First-principles data

Formula & Symmetry & Theory & Result \\
\hline
HfTaW2Si2 & Fmm2 & PET-OMat-S (machine-learned potential) & unit cell volume 379.2 Å³; number of atoms in the cell 24; volume per atom 15.80 Å³ \\
Pb$_2$NiF$_6$ & Cmce & PBE+U & unit cell volume (Z = 4) 584.6 Å³; volume per atom 16.24 Å³ \\